{"compound": "Hf₉Mo₄S", "space_group": "P6₃/mmc", "method": "DFT (r2SCAN)", "remark": "metallic, and in good metals electrons carry most of the heat", "longitudinal wave velocity [km s⁻¹]": 3.90, "transverse speed of sound [km s⁻¹]": 1.67, "mean acoustic wave velocity [km s⁻¹]": 1.89, "Debye temperature [K]": 208, "minimum lattice thermal conductivity [W/mK]": 0.55}